Simulation summary

Task: estimate the DFT-LDA result for Hg2SnGeP4 [I-4].
Answer: volume of the conventional unit cell 369.9 Å³ and number of atoms in the cell 16

Task: estimate the PET-OMat-S (machine-learned potential) result for hcp tantalum [No. 194].
Answer: volume of the conventional unit cell 37.53 Å³ and number of atoms in the cell 2

Q: What does HSE06 hybrid DFT give for tetragonal zinc beryllium oxide (ZnBeO₂) [No. 122]?
A: The volume of the conventional unit cell is 143.8 Å³ and the number of atoms in the cell is 16.

Q: What does r2SCAN+SOC give for tetragonal Hf-Sn compound Hf₃Sn₂ [No. 127]?
A: The volume of the conventional unit cell is 219.6 Å³ and the number of atoms in the cell is 10.

Task: estimate the GGA-PBE result for orthorhombic Au-Cu-Sn compound Au₅CuSn₂ [No. 25].
Answer: volume of the conventional unit cell 154.8 Å³ and number of atoms in the cell 8

Task: estimate the DFT-LDA result for rhombohedral HfNbSiN [No. 160].
Answer: volume of the conventional unit cell (hexagonal axes) 167.4 Å³ and number of formula units Z 3

Q: What does rev-vdW-DF2 give for orthorhombic sodium zinc tin sulfide (Na₂ZnSn₂S₆) [No. 43]?
A: The volume of the conventional unit cell is 2237 Å³ and the number of formula units Z is 8.

Q: What does r2SCAN meta-GGA give for TaNb2N3 [P63mc]?
A: The volume of the conventional unit cell is 156.9 Å³, the number of formula units Z is 2 and the volume per atom is 13.07 Å³.

Task: estimate the GGA-PBEsol result for trigonal HfMo₂SiC₄ [No. 156].
Answer: volume of the conventional unit cell (8 atoms) 100.4 Å³ and volume per atom 12.55 Å³

Q: What does HSE06 hybrid DFT give for Sr3PSb [Pmmn]?
A: The volume of the conventional unit cell is 344.0 Å³ and the number of atoms in the cell is 10.

Q: What does DFT-LDA give for double perovskite strontium aluminum tantalate [No. 225]?
A: The volume of the conventional unit cell is 456.7 Å³, the number of formula units Z is 4 and the volume per atom is 11.42 Å³.

Q: What does PET-OMAD-S+D3(BJ) (machine-learned potential) give for tetragonal cesium rubidium barium chloride (CsRbBa₂Cl₆) [No. 123]?
A: The volume of the conventional unit cell is 401.8 Å³ and the number of formula units Z is 1.

Task: estimate the PBE+D3(BJ) result for AuPAsBr [R3m].
Answer: volume of the conventional unit cell (hexagonal axes, Z = 3) 288.9 Å³

Task: estimate the AM05 result for hexagonal close-packed aluminum.
Answer: volume of the conventional unit cell (2 atoms) 32.43 Å³ and volume per atom 16.21 Å³

Task: estimate the GGA-PBEsol result for cubic Li-La-Ni-Sn compound LiLaNiSn [No. 216].
Answer: volume of the conventional unit cell (16 atoms) 301.2 Å³

Q: What does r2SCAN meta-GGA give for monoclinic Pb₄Se₂STe [No. 6] (remark: doubtful: it relaxed to a cell whose proportions differ from the given one's by over 8%)?
A: The volume of the conventional unit cell is 291.9 Å³ and the number of formula units Z is 1.

Q: What does r2SCAN+rVV10 give for MgHgSn2P4 [I-42m]?
A: The volume of the conventional unit cell (16 atoms) is 397.6 Å³.

Q: What does GGA-PBE give for B11 TiCu?
A: The volume of the conventional unit cell is 57.95 Å³ and the number of formula units Z is 2.

Task: estimate the DFT-LDA result for trigonal indium telluride (InTe₂) [No. 164].
Answer: volume of the conventional unit cell (Z = 1) 85.71 Å³ and volume per atom 28.57 Å³

Q: What does rev-vdW-DF2 give for hexagonal lanthanum oxide [No. 164]?
A: The volume of the conventional unit cell is 81.45 Å³ and the number of atoms in the cell is 5.

Task: estimate the DFT-LDA result for tellurium-I.
Answer: volume of the conventional unit cell 94.36 Å³, number of atoms in the cell 3 and volume per atom 31.45 Å³

Task: estimate the GGA-PBE result for orthorhombic zirconium titanium aluminum silicide (Zr₂TiAl₄Si₃) [No. 38].
Answer: volume of the conventional unit cell 333.0 Å³ and number of atoms in the cell 20

Q: What does PET-OMAD-S (machine-learned potential) give for orthorhombic indium gallium aluminum phosphide (In₂GaAlP₄) [No. 38]?
A: The volume of the conventional unit cell (16 atoms) is 363.5 Å³ and the volume per atom is 22.72 Å³.

Task: estimate the PET-OMAD-S (machine-learned potential) result for tetragonal potassium tetrabromopalladate(II) [No. 123].
Answer: volume of the conventional unit cell (7 atoms) 231.5 Å³